Calculated properties

r²SCAN0 run on NaCdAsO4 [I-4], on the lattice of NaZnAsO4 finished: theoretical band gap = 5.29 eV
HSE06 hybrid DFT run on GeSn2 [P-3m1] finished: theoretical band gap = 0.00 eV
HSE06 hybrid DFT run on Cs4Ag2PBi [Amm2] finished: theoretical band gap = 1.50 eV
DD-r²SCANH with spin-orbit coupling run on Lu2HfO4S [R-3m] finished: theoretical band gap = 5.32 eV
r2SCAN meta-GGA run on Ca2SiS4 (calcium thiosilicate) [Pnma] finished: theoretical band gap = 3.54 eV
HSE06 hybrid DFT run on Au7Ag2 [P-31m] finished: theoretical band gap = 0.00 eV
HSE06 hybrid DFT run on NiZnGe [P4/nmm] finished: theoretical band gap = 0.00 eV
HSE06 hybrid DFT run on Zn3AsBr3 [Pm] finished: theoretical band gap = 2.14 eV